Calculated properties

Q: What does r²SCAN give for brownmillerite-type In2Sr2O5?
A: The electrons per atom (filled shells, In 5s) is 0.6, the band centre from the valence band top (filled shells, In 5s) is -5.31 eV, the electrons per atom (filled shells, In 5p) is 0.8, the band centre from the valence band top (filled shells, In 5p) is -3.23 eV, the electrons per atom (filled shells, O 2p) is 5.1 and the band centre from the valence band top (filled shells, O 2p) is -2.18 eV.

Task: estimate the HSE06 result for AgVP2S6 (space group P2/c).
Answer: calculated band gap 1.5 eV

Q: What does r²SCAN give for orthorhombic RuZr3 (space group Immm)?
A: The bulk modulus is 119 GPa.

Q: What does r²SCAN give for orthorhombic Zn2HgO3 (space group Fdd2) (T = 300 K)?
A: The lattice thermal conductivity within one 100 nm grain (a) is 1.5 W/(m K), the lattice thermal conductivity within one 100 nm grain (b) is 1.1 W/(m K) and the lattice thermal conductivity within one 100 nm grain (c) is 1.4 W/(m K).

Task: estimate the r²SCAN result for Ba2RhAgIn6 (space group P-3m1).
Answer: absorption of a small sphere in water (400 to 700 nm) 17 μm²/μm³ and absorption of a small sphere in water (700 to 1350 nm) 6.8 μm²/μm³

Task: estimate the PET-MAD-S 1.6 (machine-learned potential) result for YAlO3 (space group Pnma) (-2.4% biaxial strain in the (001) plane).
Answer: energy relative to the unstrained cell 14.50 meV/atom and mean in-plane stress, positive in tension -9.919 GPa

Q: What does r2SCAN+U give for trigonal Pu2TlI6 (space group P-31m)?
A: The volume is 48 Å³/atom.

Task: estimate the r²SCAN result for tetragonal SnPb2O4 (space group P4_2/mbc) (T = 300 K).
Answer: lattice thermal conductivity 3.3 W/(m K), isotopically pure lattice thermal conductivity 3.3 W/(m K), lattice thermal conductivity in 100 nm grains 2.2 W/(m K), lattice thermal diffusivity 1.7 mm²/s, isochoric heat capacity 1.94 MJ/(m³ K) and heat capacity weighted anharmonic linewidth percent of frequency 2.4

Task: estimate the r²SCAN result for Te (space group P-3m1).
Answer: magnetic moment 0.0 μB/atom

Task: estimate the r2SCAN+rVV10 result for fcc Co(111)/TaO2(100).
Answer: work of separation 2.02 J/m², shortest distance across 1.99 Å and contact potential 0.63 eV

Task: estimate the r2SCAN with HSE06 band edges result for a P-on-Si antisite in monoclinic KSi2P3 (space group C2/c) (8f position, fractional coordinates 0.22, 0.44, 0.63, synthesis conditions most favouring the defect).
Answer: formation energy with Fermi level in mid gap 0.28 eV

Task: estimate the r2SCAN+U result for K3V2MoO8 (space group P-3m1).
Answer: field gradient Vzz (V) -3.38 ×10²¹ V/m², field gradient's asymmetry (V) 0.06, quadrupole coupling size (V) 4.25 MHz, highest NQR line (V) 0.911 MHz, field gradient Vzz (Mo) -1.28 ×10²¹ V/m² and field gradient's asymmetry (Mo) 0.30

Task: estimate the r2SCAN+rVV10 result for monoclinic KSbS2 (space group C2/c).
Answer: volume 29 Å³/atom

Task: estimate the r²SCAN result for the (10-1) surface of monoclinic Y6S5 (space group C2/m) (outermost layer Y6S5, subsurface Y6S5).
Answer: surface energy 0.7 J/m2

Q: What does mBJ give for monoclinic Sn3Pb3Se2Te4 (space group C2/m)?
A: The hole mass (harmonic mean over directions) is 0.099 m_e.

Task: estimate the r²SCAN result for monoclinic Al3FeCeSi (space group P2_1/m).
Answer: volume 17 Å³/atom